Computed values

La₂Co₂SnSi in P4mm by PBEsol+SOC -> total magnetic moment 1.42 μB per formula unit
Au₂HfS₃ in Pm by r2SCAN+rVV10 -> total magnetic moment 0.00 μB per formula unit
WMoCr₂C₄ in R3̄m by r2SCAN -> total magnetic moment 0.00 μB per formula unit
Y₂ZrO₅ in C2/m by r2SCAN -> total magnetic moment 0.00 μB per formula unit
CsBa2La11Cu20Au4 in R-3m by PBEsol -> total magnetic moment 0.00 μB per formula unit
Pt5Ni4 in C2/m by mBEEF -> total magnetic moment 5.38 μB per formula unit
neodymium antimonide in Fm3̄m by r2SCAN (remark: 4f moments left out) -> total magnetic moment 0.00 μB per formula unit
K₂CeS₃ in Cmmm by r2SCAN -> total magnetic moment 0.00 μB per formula unit
LaNi₄Pd₈ in I4/mmm by r2SCAN -> total magnetic moment 4.67 μB per formula unit
Ta3Nb2B6 in Cmmm by r2SCAN -> total magnetic moment 0.00 μB per formula unit
CsNdZnTe₃ in Cmcm by r2SCAN (remark: 4f moments left out) -> total magnetic moment 0.00 μB per formula unit
TaSeS in P3m1 by r2SCAN+rVV10 -> total magnetic moment 0.00 μB per formula unit
Ca2MnIrO6 in P21/c by r2SCAN -> total magnetic moment 2.0 μB per formula unit
LaThP₂ in R3̄m by PBEsol -> total magnetic moment 0.00 μB per formula unit
CaZn₃RuO₆ in R3̄c by r2SCAN (remark: another spin order may be lower) -> total magnetic moment 2.00 μB per formula unit
TiTc₂Al in Fm3̄m by r2SCAN -> total magnetic moment 0.00 μB per formula unit
V₁₂Ge₃P in Pmmm by r2SCAN (remark: the magnetic order is undecided) -> total magnetic moment 0.74 μB per formula unit
KCdScTe₃ in Cmcm by r2SCAN+rVV10 -> total magnetic moment 0.00 μB per formula unit
sodium iron arsenide in P4/nmm by r2SCAN -> total magnetic moment 0.00 μB per formula unit
YBiCoS₅ in P2₁ by r2SCAN+rVV10 (remark: the magnetic order is undecided) -> total magnetic moment 0.99 μB per formula unit
Ba₂NiRuTe₆ in P2/m by r2SCAN -> total magnetic moment 0.00 μB per formula unit
Y₅N₆ in I4/mmm by r2SCAN (remark: the magnetic order is undecided) -> total magnetic moment 0.95 μB per formula unit
Rh₂TiAl in P4/mmm by r2SCAN -> total magnetic moment 0.00 μB per formula unit
SrZn₄Ge in P6̄m2 by r2SCAN -> total magnetic moment 0.00 μB per formula unit